DFT results

compound & symmetry & functional & formation enthalpy [eV/atom] \\
\hline
cubic Fr₂TeCl₆ & Fm-3m, No. 225 & r²SCAN & -1.50 \\